Calculated properties

S<sub>3</sub>V in P2<sub>1</sub>/m, #11 by r2SCAN+rVV10 → unit cell volume 142.5 Å³, number of formula units Z 2
La4SnSe3 in I4/mmm by PET-MAD-S 1.6 (machine-learned potential) → volume of the conventional unit cell 486.9 Å³, number of formula units Z 2
cerussite (CO<sub>3</sub>Pb) by GGA-PBEsol → unit cell volume (Z = 4) 265.9 Å³
AlCa<sub>2</sub>Pd<sub>3</sub>Si<sub>4</sub> in P-4m2, #115 by r²SCAN → volume of the unit cell 175.5 Å³, number of atoms in the cell 10
GeMgP<sub>2</sub> in P4<sub>1</sub>2<sub>1</sub>2, #92 by r2SCAN+rVV10 → unit cell volume 365.4 Å³, number of formula units Z 4
BBe<sub>2</sub>F<sub>2</sub>H<sub>4</sub>NO<sub>3</sub> in R3, #146 by r2SCAN+rVV10 → unit cell volume (hexagonal axes, Z = 3) 321.8 Å³, volume per atom 8.250 Å³
MgEuLaCu11 in Pmc21 by PBE+U → conventional cell volume (28 atoms) 446.6 Å³
AlPtSc in P6<sub>3</sub>/mmc, #194 by r²SCAN → unit cell volume 102.8 Å³, number of atoms in the cell 6
IrMo in P4/mmm, #123 by MACE-MPA-0 (machine-learned potential) → unit cell volume 30.02 Å³, number of formula units Z 1, volume per atom 15.01 Å³
ScTi3Co16Au4 in P-43m by r²SCAN (remark: doubtful) → unit cell volume 308.4 Å³, number of atoms in the cell 24
altaite (PbTe) by PBE+D3 → cell volume V (8 atoms) 270.8 Å³
Ag<sub>3</sub>Au<sub>2</sub> in R-3m, #166 by PET-MAD-S 1.6 (machine-learned potential) → volume of the unit cell (hexagonal axes, 15 atoms) 263.2 Å³, volume per atom 17.55 Å³